Simulation summary

GaGe2NaO6 clinopyroxene, at 600 K / DFT (r2SCAN) / phonon frequency below which 50% of the heat is carried for a grain size of 100 nm: 74 cm⁻¹ / phonon frequency below which 90% of the heat is carried for a grain size of 100 nm: 322 cm⁻¹
F4IrO in I4/m / DFT (r2SCAN) / calculated density: 5.89 g cm⁻³ / cohesion energy: 3.65 eV/atom
BaS5Sr4 in Immm, at 300 K / r2SCAN+rVV10 / heat-carrier mean free path (median): 52 nm / κ-weighted median phonon speed: 2.4 km s⁻¹ / median phonon scattering time for heat-carrying modes: 18 ps
CaMg5Rh6 in Immm / DFT (r2SCAN) / d_NN(Mg–Rh): 2.65 Å / d_NN(Ca–Rh): 2.78 Å
K2MnTiS4 in Fddd / r2SCAN+rVV10 / mean combined spin moment of each Mn atom and the polarization it induces: 5 μ_B
Ba2MgSi2O7 in C2/c, holes / HSE06 with spin–orbit coupling / S at carrier concentration 1e+18 cm⁻³ and T = 900 K: 822 μV K⁻¹ / S at carrier concentration 1e+19 cm⁻³ and T = 900 K: 623 μV K⁻¹ / S at carrier concentration 1e+20 cm⁻³ and T = 900 K: 425 μV K⁻¹ / S at carrier concentration 1e+21 cm⁻³ and T = 900 K: 229 μV K⁻¹
CoMnRuSn in F-43m / DFT (r2SCAN) / largest on-site spin moment (sphere-integrated): 3.70 μ_B
La3Mg3AuIn2 in P-62m / DFT (r2SCAN) / atomic volume: 28 A^3/atom
Al3Ge3Mg in R-3 / DFT (r2SCAN) / modulus of rigidity (G): 27.0 GPa / E: 69.3 GPa / negative ratio of transverse to axial strain: 0.28 / calculated density: 3.68 g cm⁻³ / bulk modulus (K): 51.3 GPa / universal anisotropy factor A_U: 0.97
Cr2Rb2Te6Ti in C2/m / r2SCAN+rVV10 / ΔE_f: -0.8 eV/atom
CoNi5Zn6 in Cmmm / DFT (r2SCAN) / d_NN(Ni–Zn): 2.47 Å / d_NN(Co–Zn): 2.48 Å
CsPdTe in C2/m / DFT (r2SCAN) / modulus of rigidity (G): 8 GPa / E: 21 GPa
rock-salt AgBr in Fm-3m / hybrid DFT (HSE06) / TO phonon wavenumber at the Brillouin zone centre: 66.6 cm⁻¹; vs expt.: zone-centre TO phonon 80 cm⁻¹ (infrared reflectivity oscillator fit)
Mg2GeO4 in Fd-3m / PET-OMat-S (machine-learned potential) / lowest Γ-point phonon frequency excluding acoustic modes (imaginary reported as negative): 196.6 cm⁻¹ / lattice thermal conductivity (κ_xx + κ_yy + κ_zz)/3 at 300 K: 29.40 W/m-K / mean κ_lat of the monoisotopic crystal at T = 300 K: 30.63 W/m-K
orthorhombic Lu2Mo3O12 / DFT (r2SCAN) / 2p-projected electron count per O site in the occupied bands: 4.8 / VBM-referenced center of mass of the occupied O 2p partial DOS: -1.67 eV
CuRh3Sr2 in R-3m / DFT (r2SCAN) / Bader volume averaged over Sr sites: 16.8 Å^3 / Bader volume averaged over Rh sites: 21.1 Å^3 / Bader volume averaged over Cu sites: 15.9 Å^3
interface of GaSb0.125As0.875 with AlAs, pseudomorphic on GaAs(110) / HSE06 with spin–orbit coupling / electron barrier from GaSb0.125As0.875 into AlAs: 0.087 eV / hole barrier from GaSb0.125As0.875 into AlAs: 0.809 eV / theoretical bandgap of GaSb0.125As0.875: 1.073 eV / theoretical bandgap of AlAs: 1.969 eV
BaPdSn2Zn in P4/nmm / DFT (r2SCAN) / C11: 99.3 GPa / C12: 32.1 GPa / C13: 50.8 GPa / C33: 93.7 GPa / C44: 26.1 GPa / C66: 27.0 GPa
kyawthuite (BiO4Sb) in C2/c / DFT (r2SCAN) / electric field gradient V_zz at Bi: 14.4 ×10²¹ V/m² / quadrupole asymmetry parameter for bismuth: 0.46 / magnitude of C_Q(Bi): 147 MHz / max. NQR freq. (Bi): 24.0 MHz / electric field gradient V_zz at Sb: -7.84 ×10²¹ V/m² / quadrupole asymmetry parameter for antimony: 0.65
CoF6Fe in P-1 / hybrid DFT (HSE06) / theoretical min. direct gap: 3.91 eV
AlCuGeSe4 in I-4 / B3LYP / theoretical energy gap: 2.3 eV; vs expt.: AlCuGeSe4 (tetragonal): band gap 2.25 eV
CaMn2O4 in Pbcm / r2SCAN+U / net spin moment: 0.0 μB per atom
AgScSe4U in Imma / r2SCAN+rVV10 / ΔE_f: -1.4 eV/atom
CaCo4Ge2Sn4 in I-42m / DFT (r2SCAN) / normalized volume derivative of the magnetic moment, (V/M)(dM/dV): 4.34 / bulk modulus (K): 114 GPa